r²SCAN+rVV10 predicts that K2TiTeO6 (R3) has a magnetic moment per formula unit of 0.00 μB.
r²SCAN+U gives CsMnHP3O10 (C2) a magnetic moment per formula unit of 0.00 μB.
HSE06+D3(BJ) gives Hf3V2S10 (C2/m) (remark: another spin order may be lower) a magnetic moment per formula unit of 2.00 μB.
r²SCAN+rVV10 gives Rb2UO4 (I4/mmm) a magnetic moment per formula unit of 0.00 μB.
r²SCAN predicts that Fe4Ge3 (R-3m) has a magnetic moment per formula unit of 0.00 μB.
r²SCAN predicts that Sr8Ni7H24 (P-3m1) has a magnetic moment per formula unit of 0.00 μB.
r²SCANh gives AlTi2O5 (Cmcm) a magnetic moment per formula unit of 0.00 μB.
r²SCAN+rVV10 predicts that Ta2O5 (I4/mmm) has a magnetic moment per formula unit of 0.00 μB.
r²SCAN predicts that Re4OsC (R-3m) has a magnetic moment per formula unit of 0.00 μB.
GGA-PBEsol predicts that PtPdNi6 (Pmm2) (remark: another spin order may be lower) has a magnetic moment per formula unit of 4.70 μB.
r²SCAN+U gives Fe3Cr4Nb3O20 (Cmmm) a magnetic moment per formula unit of 7.00 μB.
r²SCAN predicts that Ti2Ru2Si (C2/m) (remark: the magnetic order is undecided) has a magnetic moment per formula unit of 0.00 μB.
r²SCAN predicts that Ta6BCN (P312) has a magnetic moment per formula unit of 0.00 μB.
PBE+U predicts that CoTiO3 (R-3) (remark: other calculations of this phase find no net moment) has a magnetic moment per formula unit of 3.0 μB.
r²SCAN gives Co2GeAs3 (Pm) (remark: the magnetic order is undecided) a magnetic moment per formula unit of 0.00 μB.
r²SCAN+rVV10 predicts that MgSn2(BO3)2(CO3)2 (R-3) has a magnetic moment per formula unit of 0.00 μB.
r²SCAN+rVV10 gives CoTa2F12·2H2O (P1) a magnetic moment per formula unit of 0.00 μB.
GGA-PBEsol predicts that FeZrO3 (R-3) (remark: not the ground state) has a magnetic moment per formula unit of 0.00 μB.
HSE predicts that CoNi2Ag (R-3m) (remark: doubtful: the cell isn't fully relaxed; another spin order may be lower) has a magnetic moment per formula unit of 3.95 μB.
r²SCAN gives NaBaScSi2O7 (P2_1/m) a magnetic moment per formula unit of 0.00 μB.
r²SCAN gives HBO2 (P2_1) a magnetic moment per formula unit of 0.00 μB.
r²SCAN+rVV10 predicts that Ca3Sn2Ge3 (Cmcm) has a magnetic moment per formula unit of 0.00 μB.
GGA-PBEsol gives Fe2IrNi2 (R-3m) (remark: not the ground state) a magnetic moment per formula unit of 5.86 μB.
r²SCAN+D4 predicts that Bi3CdO5I (P21) has a magnetic moment per formula unit of 0.00 μB.